First-principles data

| compound | symmetry | method | remark | result |
|---|---|---|---|---|
| Mn3Ni5Pt2 | No. 47 | MACE-MPA-0 (machine-learned potential) | doubtful: it relaxed to a cell whose proportions differ from the given one's by over 8% | unit-cell volume (10 atoms) 127.5 Å³; volume per atom 12.75 Å³ |
| Ir2P3N | P21 | DFT (r2SCAN) | - | unit-cell volume (12 atoms) 167.0 Å³ |
| AsNiSc | No. 216 | PET-OMat-S (machine-learned potential) | - | unit-cell volume 197.8 Å³; number of atoms in the cell 12 |
| O7Pa2Pb2 | No. 9 | DFT (r2SCAN) | - | unit-cell volume (Z = 4) 767.8 Å³ |
| Cu7InPt | No. 44 | DFT (r2SCAN) | - | unit-cell volume 234.0 Å³; number of formula units Z 2 |
| CrFeNiZn | No. 99 | DFT-PBEsol | - | unit-cell volume (4 atoms) 48.65 Å³ |
| Ag3BrI2 | No. 139 | r2SCAN+rVV10 | - | unit-cell volume 318.7 Å³; number of atoms in the cell 12; volume per atom 26.56 Å³ |
| CeO6Sr2Tc | No. 14 | DFT (r2SCAN) | - | unit-cell volume 284.4 Å³; number of atoms in the cell 20; volume per atom 14.22 Å³ |
| Ca2RhAu | P4/mmm | DFT (r2SCAN) | - | unit-cell volume (4 atoms) 85.96 Å³; volume per atom 21.49 Å³ |
| ordered Cd0.8Hg0.2S | No. 156 | DFT-PBEsol | - | unit-cell volume (20 atoms) 499.2 Å³ |
| SrCa5Mg4 | P4/mmm | DFT-PBEsol | - | unit-cell volume 334.6 Å³; number of atoms in the cell 10; volume per atom 33.46 Å³ |
| InLiTe2 | No. 166 | DFT (r2SCAN) | - | unit-cell volume (hexagonal axes) 329.6 Å³; number of formula units Z 3 |
| beta-tin Si | I41/amd | SCC-DFTB (tight binding) | - | unit-cell volume 66.40 Å³; number of atoms in the cell 4 |
| CdTe | P63/mmc | DFT-PBEsol | - | unit-cell volume (Z = 2) 109.7 Å³ |
| AlIn4P4Sb | No. 44 | DFT-PBEsol | - | unit-cell volume (20 atoms) 517.8 Å³ |
| SrZnAsF | P4/nmm | DFT (LDA) | - | unit-cell volume (8 atoms) 143.2 Å³ |
| GaN | No. 187 | PET-OMat-S (machine-learned potential) | - | unit-cell volume 20.57 Å³; number of formula units Z 1 |
| CuGa3Nd3 | No. 12 | DFT (r2SCAN) | - | unit-cell volume 667.0 Å³; number of atoms in the cell 28 |
| HfO3Sr | No. 167 | MACE-MPA-0+D3(BJ) (machine-learned potential) | - | unit-cell volume (hexagonal axes, 30 atoms) 411.5 Å³; volume per atom 13.72 Å³ |
| CdIn2P2Te | No. 44 | r2SCAN+rVV10 | - | unit-cell volume 338.0 Å³; number of atoms in the cell 12; volume per atom 28.17 Å³ |
| ordered Ta0.5Nb0.5Bi | No. 44 | DFT-PBEsol | - | unit-cell volume (8 atoms) 178.8 Å³ |
| Er4GeTe3 | No. 65 | r2SCAN+rVV10 | - | unit-cell volume (16 atoms) 433.6 Å³; volume per atom 27.10 Å³ |
| NbS2Te2W | No. 187 | PBE+D3(BJ) | - | unit-cell volume (6 atoms) 125.2 Å³ |
| B2InTi2 | No. 187 | DFT (r2SCAN) | - | unit-cell volume 64.50 Å³; number of atoms in the cell 5 |
| La2LuO6Sc | No. 156 | SevenNet-0 (machine-learned potential) | - | unit-cell volume (Z = 1) 144.9 Å³ |
| Cd2BeS2Se | Imm2 | DFT-PBEsol | - | unit-cell volume 260.8 Å³; number of formula units Z 2; volume per atom 21.73 Å³ |
| Al2NaRbSe4 | No. 97 | r2SCAN+rVV10 | - | unit-cell volume (16 atoms) 405.3 Å³ |
| HgMgSe3Zn | No. 25 | PET-OMat-S (machine-learned potential) | - | unit-cell volume (12 atoms) 324.0 Å³ |
| K2O11Ta4 | No. 167 | DFT (r2SCAN) | - | unit-cell volume (hexagonal axes, Z = 6) 1264 Å³; volume per atom 12.39 Å³ |
| HfNb | No. 11 | DFT (r2SCAN) | - | unit-cell volume (Z = 2) 80.20 Å³; volume per atom 20.05 Å³ |
| Ge2LaMgRu2 | No. 99 | r2SCAN+rVV10 | - | unit-cell volume (Z = 1) 118.8 Å³ |
| CN3Ti2V2 | No. 65 | DFT (r2SCAN) | - | unit-cell volume 147.4 Å³; number of formula units Z 2 |